Simulation summary

compound & space group & method & result \\
\hline
Sc3Zn3N & Fd-3m & r²SCAN & energy above hull 0.0 meV/atom; cohesive energy 3.96 eV/atom; states at Fermi level 0.41 per eV per atom; unenhanced Sommerfeld coefficient 6.79 mJ/(mol K²); density 5.31 g/cm³ \\
IrNi2Te6 & P-31m & r²SCAN+rVV10 & energy above hull 2 meV/atom; cohesive energy 3.88 eV/atom; states at Fermi level 0.37 per eV per atom; unenhanced Sommerfeld coefficient 7.83 mJ/(mol K²); density 8.46 g/cm³; formation energy with spin-orbit coupling -0.269 eV/atom \\
RhW3B3 & Cmcm & r²SCAN & energy above hull 11 meV/atom; cohesive energy 7.20 eV/atom; states at Fermi level 0.44 per eV per atom; unenhanced Sommerfeld coefficient 7.21 mJ/(mol K²); density 14.93 g/cm³; formation energy with spin-orbit coupling -0.341 eV/atom \\
LaCu2In3 & P6/mmm & r²SCAN & energy above hull 81 meV/atom; cohesive energy 3.48 eV/atom; states at Fermi level 0.34 per eV per atom; unenhanced Sommerfeld coefficient 4.74 mJ/(mol K²); density 7.89 g/cm³ \\
La4SiSbS2 & P2/m & r²SCAN+rVV10 & energy above hull 59 meV/atom; cohesive energy 5.61 eV/atom; states at Fermi level 0.30 per eV per atom; unenhanced Sommerfeld coefficient 5.60 mJ/(mol K²); density 5.50 g/cm³; formation energy with spin-orbit coupling -1.782 eV/atom \\
MgLa2Ca & Immm & r²SCAN & energy above hull 53 meV/atom; cohesive energy 2.93 eV/atom; states at Fermi level 0.88 per eV per atom; unenhanced Sommerfeld coefficient 8.24 mJ/(mol K²); density 4.08 g/cm³ \\
In3Rh3Mg2 & Immm & r²SCAN & energy above hull 98 meV/atom; cohesive energy 3.80 eV/atom; states at Fermi level 0.32 per eV per atom; unenhanced Sommerfeld coefficient 6.08 mJ/(mol K²); density 8.55 g/cm³ \\
Ti4GeC2 & Cmcm & r²SCAN & energy above hull 32 meV/atom; cohesive energy 6.29 eV/atom; states at Fermi level 0.44 per eV per atom; unenhanced Sommerfeld coefficient 7.35 mJ/(mol K²); density 5.30 g/cm³ \\
RuNb2Si2 & P4/mbm & r²SCAN & energy above hull 56 meV/atom; cohesive energy 6.36 eV/atom; states at Fermi level 0.18 per eV per atom; unenhanced Sommerfeld coefficient 2.15 mJ/(mol K²); density 7.53 g/cm³ \\
Sc2Pt9Ge & P4/mmm & r²SCAN & energy above hull 58 meV/atom; cohesive energy 6.08 eV/atom; states at Fermi level 0.56 per eV per atom; unenhanced Sommerfeld coefficient 16.0 mJ/(mol K²); density 17.05 g/cm³; formation energy with spin-orbit coupling -0.795 eV/atom \\
Hf2Ag3In2 & C2/m & r²SCAN & energy above hull 71 meV/atom; cohesive energy 3.81 eV/atom; states at Fermi level 0.54 per eV per atom; unenhanced Sommerfeld coefficient 8.96 mJ/(mol K²); density 10.95 g/cm³; formation energy with spin-orbit coupling -0.076 eV/atom \\
Y5Cu2Te & I4/mcm & r²SCAN & energy above hull 13 meV/atom; cohesive energy 4.34 eV/atom; states at Fermi level 0.57 per eV per atom; unenhanced Sommerfeld coefficient 10.80 mJ/(mol K²); density 5.71 g/cm³; formation energy with spin-orbit coupling -0.508 eV/atom \\
Cu3PtU2Si4 & P-4m2 & r²SCAN & energy above hull 4 meV/atom; cohesive energy 5.26 eV/atom; states at Fermi level 0.39 per eV per atom; unenhanced Sommerfeld coefficient 9.2 mJ/(mol K²); density 9.95 g/cm³; formation energy with spin-orbit coupling -0.563 eV/atom \\
Al2Pd3Mg & P4/mmm & r²SCAN & energy above hull 3 meV/atom; cohesive energy 4.40 eV/atom; states at Fermi level 0.32 per eV per atom; unenhanced Sommerfeld coefficient 4.56 mJ/(mol K²); density 7.44 g/cm³ \\
In2Pt6B & Fm-3m & r²SCAN & energy above hull 0.0 meV/atom; cohesive energy 5.47 eV/atom; states at Fermi level 0.50 per eV per atom; unenhanced Sommerfeld coefficient 10.53 mJ/(mol K²); density 16.83 g/cm³; formation energy with spin-orbit coupling -0.423 eV/atom \\
Al2Rh3Mn & P4/mmm & r²SCAN & energy above hull 15 meV/atom; cohesive energy 5.41 eV/atom; states at Fermi level 0.24 per eV per atom; unenhanced Sommerfeld coefficient 3.42 mJ/(mol K²); density 8.56 g/cm³ \\